| formula | symmetry | theory | result |
|---|---|---|---|
| C<sub>38</sub>H<sub>8</sub>F<sub>20</sub>Mo<sub>2</sub>N<sub>2</sub>O<sub>8</sub> | P-1 | r²SCAN+rVV10 | electron density-of-states effective mass 11 m₀; conduction-band effective DOS at 300 K 8.8e+20 per cm³; energy difference between the first and second conduction bands 0.33 eV; m<sub>h</sub>* 20 m₀; density of states effective mass of holes 11 m₀; valence-band effective DOS at 300 K 8.8e+20 per cm³ |
| Fr<sub>2</sub>NaTmCl<sub>6</sub> | Fm-3m | r²SCAN+rVV10 | electron density-of-states effective mass 3.8 m₀; conduction-band effective DOS at 300 K 1.8e+20 per cm³; energy difference between the first and second conduction bands 0.00 eV; m<sub>h</sub>* 2.5 m₀; density of states effective mass of holes 9.5 m₀; valence-band effective DOS at 300 K 7.4e+20 per cm³ |
| C15H17N5O | P-1 | r²SCAN+rVV10 | electron density-of-states effective mass 6.5 m₀; conduction-band effective DOS at 300 K 4.2e+20 per cm³; energy difference between the first and second conduction bands 0.00 eV; m<sub>h</sub>* 11 m₀; density of states effective mass of holes 8.6 m₀; valence-band effective DOS at 300 K 6.3e+20 per cm³ |
| Cs<sub>2</sub>BaV<sub>2</sub>O<sub>7</sub> | R-3m | r²SCAN | electron density-of-states effective mass 5.8 m₀; conduction-band effective DOS at 300 K 3.5e+20 per cm³; energy difference between the first and second conduction bands 0.00 eV; m<sub>h</sub>* 9.0 m₀; density of states effective mass of holes 9.4 m₀; valence-band effective DOS at 300 K 7.2e+20 per cm³ |
| CaTaAsO<sub>6</sub> | P-31c | r²SCAN | electron density-of-states effective mass 1.1 m₀; conduction-band effective DOS at 300 K 2.8e+19 per cm³; energy difference between the first and second conduction bands 0.03 eV; m<sub>h</sub>* 6.1 m₀; density of states effective mass of holes 13 m₀; valence-band effective DOS at 300 K 1.2e+21 per cm³ |
| TlMgPuBr6 | P-31c | r²SCAN+rVV10 | electron density-of-states effective mass 11 m₀; conduction-band effective DOS at 300 K 8.8e+20 per cm³; splitting between the lowest CB and the next like-spin CB 0.00 eV; separation between the spin-up and spin-down conduction band minima 1.69 eV; density of states effective mass of holes 22 m₀; valence-band effective DOS at 300 K 2.6e+21 per cm³ |
| Na<sub>2</sub>UO<sub>2</sub>Cl<sub>4</sub> | C2/m | r²SCAN+rVV10 | electron density-of-states effective mass 40 m₀; conduction-band effective DOS at 300 K 6.4e+21 per cm³; energy difference between the first and second conduction bands 0.13 eV; m<sub>h</sub>* 8.4 m₀; density of states effective mass of holes 11 m₀; valence-band effective DOS at 300 K 8.5e+20 per cm³ |
| Na<sub>3</sub>Dy<sub>3</sub>PaS<sub>8</sub> | R-3m | r²SCAN | electron density-of-states effective mass 0.58 m₀; conduction-band effective DOS at 300 K 1.1e+19 per cm³; splitting between the lowest CB and the next like-spin CB 0.05 eV; separation between the spin-up and spin-down conduction band minima 0.10 eV; density of states effective mass of holes 10 m₀; valence-band effective DOS at 300 K 8.5e+20 per cm³ |
| MgAu(SeO<sub>3</sub>)<sub>2</sub> | C2/m | r²SCAN | electron density-of-states effective mass 7.8 m₀; conduction-band effective DOS at 300 K 5.5e+20 per cm³; splitting between the lowest CB and the next like-spin CB 1.94 eV; m<sub>h</sub>* 6.7 m₀; density of states effective mass of holes 12 m₀; valence-band effective DOS at 300 K 1.1e+21 per cm³ |
| K<sub>2</sub>SnCl<sub>4</sub>·H<sub>2</sub>O | Pnma | r²SCAN | electron density-of-states effective mass 2.8 m₀; conduction-band effective DOS at 300 K 1.2e+20 per cm³; energy difference between the first and second conduction bands 0.00 eV; m<sub>h</sub>* 4.9 m₀; density of states effective mass of holes 10 m₀; valence-band effective DOS at 300 K 8.1e+20 per cm³ |
| CeUBr2Cl4 | Pm, No. 6 | r²SCAN+U | electron density-of-states effective mass 39 m₀; conduction-band effective DOS at 300 K 6.2e+21 per cm³; splitting between the lowest CB and the next like-spin CB 0.02 eV; density of states effective mass of holes 24 m₀; valence-band effective DOS at 300 K 2.9e+21 per cm³; VB1–VB2 splitting in the spin channel of the VBM 0.07 eV |
| CmAsO<sub>4</sub> | I4<sub>1</sub>/a | r²SCAN | electron density-of-states effective mass 0.49 m₀; conduction-band effective DOS at 300 K 8.7e+18 per cm³; splitting between the lowest CB and the next like-spin CB 0.64 eV; m<sub>h</sub>* 7.0 m₀; density of states effective mass of holes 13 m₀; valence-band effective DOS at 300 K 1.2e+21 per cm³ |